Compound & Space group & Case & Functional & Result \\
\hline
MoGaO4(110) surface & I4_1md, no. 109 & a half-occupied layer of O termination above a half-occupied layer of O, GaMo, 2 O, 2 O and GaMo & r²SCAN+U & outer atoms move out from slab middle (O) -0.29 Å \\
Mg4KP3 & R-3m, no. 166 & - & r²SCAN & formation energy -0.79 eV/atom \\